First-principles data

r2SCAN predicts that AgMnS2 in Cm has an Ag 4d PDOS at E$_F$ (states/eV/Ag atom) of 0.046, a Mn 3d PDOS at E$_F$ (states/eV/Mn atom) of 0.32 and a S 3p PDOS at E$_F$ (states/eV/S atom) of 0.26.

r2SCAN predicts that La3NS3 in Pnma has a formation energy of -2.3 eV/atom.

r2SCAN+rVV10 gives an orthorhombic K$_2$PtS$_2$(001)/tetragonal AgInSe$_2$(110) stack a W$_{sep}$ of 0.377 J/m², a shortest interatomic distance across the interface of 3.22 Å and a dipole potential step across the interface of -2.46 eV.

HSE06 predicts that Al 2p3/2 in Al1 Au1 in Pnma, orthorhombic has a XPS binding energy referenced to E$_F$ of 73.49 eV.